{"compound": "Zr2In5", "space_group": "P4/mbm", "method": "r²SCAN", "states at the Fermi level [per eV per atom]": 0.52}
{"compound": "TaMnGaC", "space_group": "P6_3mc", "method": "r²SCAN", "states at the Fermi level [per eV per atom]": 0.21}
{"compound": "YScIr2", "space_group": "Cmmm", "method": "r²SCAN", "states at the Fermi level [per eV per atom]": 0.31}
{"compound": "Fr8AmO6", "space_group": "R-3", "method": "r2SCAN+rVV10", "states at the Fermi level [per eV per atom]": 0.092}
{"compound": "LaTaRu", "space_group": "P4/nmm", "method": "r²SCAN", "states at the Fermi level [per eV per atom]": 1.14}
{"compound": "Hf5Ir2In4", "space_group": "Pbam", "method": "r²SCAN", "states at the Fermi level [per eV per atom]": 0.24}
{"compound": "La3Pd13B2", "space_group": "P6/mmm", "method": "r²SCAN", "states at the Fermi level [per eV per atom]": 0.31}
{"compound": "BaYPdTe3", "space_group": "Cmcm", "method": "r2SCAN+rVV10", "states at the Fermi level [per eV per atom]": 0.53}
{"compound": "Cu4Zn2Ge", "space_group": "Cmmm", "method": "r²SCAN", "states at the Fermi level [per eV per atom]": 0.29}
{"compound": "Y4NiAg3", "space_group": "P4/mmm", "method": "r²SCAN", "states at the Fermi level [per eV per atom]": 0.65}
{"compound": "CaPdZn", "space_group": "Pnma", "method": "r²SCAN", "states at the Fermi level [per eV per atom]": 0.35}
{"compound": "SrMg9Ag2", "space_group": "I4_1/amd", "method": "r²SCAN", "states at the Fermi level [per eV per atom]": 0.50}
{"compound": "HfCo4Ru", "space_group": "F-43m", "method": "r²SCAN", "states at the Fermi level [per eV per atom]": 0.98}
{"compound": "YNiZn", "space_group": "Pnma", "method": "r²SCAN", "states at the Fermi level [per eV per atom]": 0.54}
{"compound": "Y2UAs3", "space_group": "I4/mmm", "method": "r²SCAN", "states at the Fermi level [per eV per atom]": 0.29}
{"compound": "HfRhPtIn", "space_group": "I-4m2", "method": "r²SCAN", "states at the Fermi level [per eV per atom]": 0.18}
{"compound": "Ti8CoAg3", "space_group": "P4/mmm", "method": "r²SCAN", "states at the Fermi level [per eV per atom]": 0.53}
{"compound": "YScMg6", "space_group": "P4/mmm", "method": "r²SCAN", "states at the Fermi level [per eV per atom]": 0.49}
{"compound": "Ca5Bi2As2", "space_group": "Cmce", "method": "r2SCAN+rVV10", "states at the Fermi level [per eV per atom]": 0.38}
{"compound": "Ti6Ni5Ru", "space_group": "C2/m", "method": "r²SCAN", "states at the Fermi level [per eV per atom]": 0.73}
{"compound": "CaCoNi", "space_group": "Imma", "method": "r²SCAN", "states at the Fermi level [per eV per atom]": 0.58}
{"compound": "V12RhAl3", "space_group": "Pmmm", "method": "r²SCAN", "states at the Fermi level [per eV per atom]": 1.16}
{"compound": "LuPt2Be", "space_group": "Cmcm", "method": "r²SCAN", "states at the Fermi level [per eV per atom]": 0.29}
{"compound": "ScPd2In2", "space_group": "R-3m", "method": "r²SCAN", "states at the Fermi level [per eV per atom]": 0.32}